| crystal | space group | theory | result |
|---|---|---|---|
| Ag3RhSr4 | #25 | r²SCAN | unscreened plasma energy of the conduction electrons 3.29 eV; lowest principal unscreened plasma frequency 2.51 eV; lowest volume plasmon energy E_p 4.75 eV; width of the transparent region above the plasmon frequency 0.00 eV; localised surface plasmon Q factor (−ε_1/ε_2) for 633 nm light 0.28; solar absorptance of an opaque sample 42 % |
| InMg2Pt2 | #127 | r²SCAN | unscreened plasma energy of the conduction electrons 5.61 eV; lowest principal unscreened plasma frequency 4.47 eV; lowest volume plasmon energy E_p 11.99 eV; localised surface plasmon Q factor (−ε_1/ε_2) for 633 nm light 1.1; solar absorptance of an opaque sample 27 %; T_lum (film thickness 10 nm) 26 % |
| Ru5SiV4 | #123 | r²SCAN | unscreened plasma energy of the conduction electrons 4.25 eV; lowest principal unscreened plasma frequency 2.53 eV; lowest volume plasmon energy E_p 16.92 eV; solar absorptance of an opaque sample 39 %; T_lum (film thickness 10 nm) 12 %; hyperbolic bandwidth 0.00 eV |
| Sr2Ir3Sb4 | Fmmm | r²SCAN | unscreened plasma energy of the conduction electrons 2.52 eV; lowest principal unscreened plasma frequency 1.78 eV; lowest volume plasmon energy E_p 14.87 eV; solar absorptance of an opaque sample 52 %; T_lum (film thickness 10 nm) 22 %; hyperbolic bandwidth 0.00 eV |
| La5Ni2Te | #140 | r²SCAN | unscreened plasma energy of the conduction electrons 2.15 eV; lowest principal unscreened plasma frequency 2.05 eV; lowest volume plasmon energy E_p 10.98 eV; localised surface plasmon Q factor (−ε_1/ε_2) for 633 nm light 0.08; solar absorptance of an opaque sample 41 %; T_lum (film thickness 10 nm) 29 % |
| AlAu4Ti | #12 | r²SCAN | unscreened plasma energy of the conduction electrons 2.65 eV; lowest principal unscreened plasma frequency 1.77 eV; lowest volume plasmon energy E_p 11.77 eV; solar absorptance of an opaque sample 45 %; T_lum (film thickness 10 nm) 19 %; hyperbolic bandwidth 0.02 eV |
| Mg2Au3Ga | P-3m1 | r²SCAN | unscreened plasma energy of the conduction electrons 6.92 eV; lowest principal unscreened plasma frequency 6.35 eV; localised surface plasmon Q factor (−ε_1/ε_2) for 633 nm light 1.0; solar absorptance of an opaque sample 19 %; T_lum (film thickness 10 nm) 17 %; hyperbolic bandwidth 0.00 eV |
| AgBa4Rh2Zn | #187 | r2SCAN+rVV10 | unscreened plasma energy of the conduction electrons 2.24 eV; lowest principal unscreened plasma frequency 2.18 eV; lowest volume plasmon energy E_p 4.74 eV; width of the transparent region above the plasmon frequency 0.00 eV; solar absorptance of an opaque sample 51 %; T_lum (film thickness 10 nm) 33 % |